DFT results

orthorhombic lanthanum tantalate; G0W0 from r2SCAN, with spin-orbit coupling where it matters, averaged at 300 K, over all directions; mean electron mass by G0W0: 1.76 mₑ